alpha-ferrous sulphate, T = 600 K; r2SCAN+U; frequency below which phonons contribute 50% of κL in 100 nm grains: 94 cm-1; frequency below which phonons contribute 90% of κL in 100 nm grains: 231 cm-1
Ge2 Mg1 Ru1 [Cmcm, #63]; DFT (r2SCAN); ρλ along the worst axis: 39.9 ×10⁻¹⁶ Ω m²
Ba1 Ge1 Mg3 N4 [Cm, #8], T = 300 K; DFT (r2SCAN); median group velocity of heat-carrying phonons along the direction of lowest thermal conductivity: 2.3 km s⁻¹; median τ of heat-carrying phonons along the direction of lowest κ: 19 ps
Ba4 P2 Pd1 [I-42d, #122]; r2SCAN+rVV10; cell volume per atom: 32.7 Å3/atom